r²SCAN+rVV10 gives Ba(OH)Br·2H₂O in P4/nmm (remark: without LO-TO splitting) a top zone-centre optical mode of 3839 cm⁻¹. DFT-r2SCAN predicts that PrLaLi₂O₂Se₂ in P4mm has a shortest La–O bond length of 2.37 angstrom, a shortest Pr–O bond length of 2.37 angstrom and a shortest Li–Se bond length of 2.55 angstrom. DFT-r2SCAN gives Rb₂W₂O₃(O₂)₄·3H₂O in P1̄ a single-crystal elastic constant C45 of -2.0 GPa, a single-crystal elastic constant C46 of -3.1 GPa and a single-crystal elastic constant C56 of -1.0 GPa. r²SCAN+U+rVV10 gives ordered Hf₀.₅Ti₀.₅I₃ in C2/m an energy offset ΔE to the next same-spin valence band of 0.07 eV. DFT (LDA) gives Ga at the Cd position in chalcopyrite cadmium tin arsenide in I4̄2d (substitution level 1/8) (remark: doubtful: it includes the strain energy of another functional's geometry) a substitutional energy of -0.08 eV. MS2 gives GeSiC3 in Imm2 a near-Fermi-level density of states (DOS, window half-width ≈ 0.4 eV) of 0.087 states/eV per atom. DFT-HSE06 predicts that K2CuNiF6 in P4/mmm has a largest sphere-integrated Ni moment magnitude of 1.76 μB and a largest sphere-integrated Cu moment magnitude of 0.85 μB. DD-PBE0 gives Sr2ZrMnO6 in Fm-3m (remark: not the ground state) a total magnetic moment per atom of 0.30 μB per atom. r²SCAN with HSE06 band edges gives the amorphous HfO₂/crystalline HfW interface (remark: a learned potential made the glass; doubtful) a hole barrier height of 4.23 eV. BLYP gives VTl₂SCl₅ in I4mm an average volume per atom of 29.7 A^3/atom. DFT-r2SCAN gives CoHf₂ in I4/mcm a maximum local moment m_max of 0.74 μB, a spontaneous magnetization of 0.00 T, an absolute value of the spin polarization at EF of 0.00 % and an energy of the lowest non-ferromagnetic order relative to the ferromagnetic state of -23 meV per magnetic atom. mTASK predicts that ordered In₀.₂₅Al₀.₇₅P₀.₂₅As₀.₇₅ (112̄0) in R3m (10.1 Å slab) has a surface ionization potential of 5.64 eV. r²SCAN+rVV10 predicts that glassy IGO (In:Ga = 65:35) (remark: a learned potential made the glass) has a specific mass of 6.40 g/cm³. DFT-r2SCAN predicts that In₃RhNi₂Y₃ in P6̄2m has a ⟨ε2^inter⟩ (800–2500 nm) of 32. DFT-r2SCAN predicts that Mg₆Si₂NF in Fm3̄m ((111) plane strained biaxially by +1.6%, remaining dimensions unchanged) has an average nearest-neighbor distance ⟨dNN⟩ of 2.280 angstrom, a shortest Si nearest-neighbour distance of 3.027 angstrom and a maximum distance from Si to its first-shell neighbors of 3.062 angstrom. r²SCAN+rVV10 gives NbSeS in Pnma a layer exfoliation energy of 22.4 meV/Å² and an exfoliation energy per unit area without the van der Waals term of 4.22 meV/Å². DFT-r2SCAN predicts that Th6Mn23-type Y6Fe23 in Fm-3m has a Fe–Fe nearest-neighbor distance of 2.48 angstrom and a shortest Y–Fe bond length of 2.92 angstrom. DFT-r2SCAN gives Zn₃Pt₄Sr₂Ge in P4̄m2 an unscreened Drude plasma energy of 4.43 eV, a lowest principal unscreened plasma frequency of 2.73 eV, a lowest plasmon frequency of 11.72 eV, a plasmonic quality factor −ε1/ε2 at 633 nm of 0.48, a percentage of solar radiation absorbed by an opaque slab of 36 % and a visible light transmission (VLT) through a 10 nm film of 30 %. DFT-r2SCAN predicts that a random solid solution of Zr₀.₈₇₅Sn₀.₁₂₅O₂ in P2₁/c has an average first-neighbour Zr–O interatomic distance of 2.17 angstrom and an average first-neighbour Sn–O interatomic distance of 2.17 angstrom. DFT-r2SCAN gives SnCo₃B in Pm3̄m a magnitude of the spin contribution to the cobalt magnetic moment in the presence of SOC of 0.98 μB and a net spin moment with SOC of 2.73 μB per formula unit. r²SCAN with HSE06 band edges gives Ag on Ti's site in Ag2Ti4O9 in C2/m (site 4i at 0.3 0 0.61) (remark: further charges may be stable) a spectral width of the emission at T = 300 K (e⁻ capture, initial q = -2) of 0.53 eV. r²SCAN+rVV10 gives Al₂SrTe₂Se₂ in Cccm a calculated smallest direct gap including spin–orbit coupling (SOC) of 2.86 eV. optB86b-vdW gives cyanospinel potassium tetracyanomercurate a polycrystalline shear modulus G of 2.08 GPa, a Young's modulus (isotropic average) of 6.00 GPa, a ν_iso of 0.444, an elastic stiffness constant C11 of 21.9 GPa, an elastic stiffness constant C12 of 15.7 GPa and an elastic stiffness constant C13 of 15.7 GPa. DFT-PBEsol predicts that RuTi₅ in Cmmm (ε_[100] = +3%, uniaxial) has a lowest zone-centre optic mode frequency (negative when imaginary) of 105.0 cm⁻¹. r²SCAN with HSE06 band edges gives S on F's site in Sr3B6O11F2 in P21 (site 2a at 0.37 0.92 0.39) a spectral width of the emission at T = 300 K (e⁻ capture, initial q = 0) of 0.70 eV. r²SCAN+rVV10 predicts that amorphous Si82Mg18 oxynitride with 15% N (remark: a learned potential made the glass; the cells have voids; this method failed its lab check; its conductivities tend to be low) has an Allen-Feldman thermal conductivity at 300 K of 0.996 W/m·K and a Dth at 300 K of 0.529 mm²/s. r²SCAN+rVV10 gives ZnInAlTe4 in I-4 a mean Bader charge on zinc atoms of 0.58 e, a mean Bader charge on indium atoms of 0.81 e, a mean Bader charge on aluminum atoms of 1.98 e and a mean Bader charge on tellurium atoms of -0.84 e. DFT-HSE06 predicts that ScGd₃O₆ in R3̄ (temperature: 300) has a fraction of the scattering of heat-carrying phonons arising from four-phonon (4ph) processes in an HSE06 Boltzmann transport calculation at 300 K of 2.6 % and a cutoff MFP giving half of the total lattice thermal conductivity at 300 K by the BTE with the HSE06 hybrid functional of 124.2 nm. r²SCAN+rVV10 gives PtLa₂Te in R3̄m a shortest La–Pt bond length of 2.98 angstrom and a shortest La–Te bond length of 3.32 angstrom. r²SCAN+U predicts that the (100) surface of BaCoF4 in Cc (ending in BaCoF4 over BaCoF4, from the bulk band edges) has a CBM depth below vacuum of 1.26 eV. r²SCAN+rVV10 predicts that orthorhombic CsPbBr3 in Pnma has an EFG tensor eigenvalue Vzz for Cs of 2.34 ×10²¹ V/m², a η of the EFG at Cs of 0.42, an unsigned quadrupole coupling constant (QCC) of Cs of 0.194 MHz, a frequency of the uppermost Cs NQR line of 0.041 MHz, an EFG tensor eigenvalue Vzz for Pb of 2.16 ×10²¹ V/m² and a η of the EFG at Pb of 0.46. DFT-r2SCAN gives Ag3F4 in P63/m a shortest Ag–F bond length of 2.21 angstrom.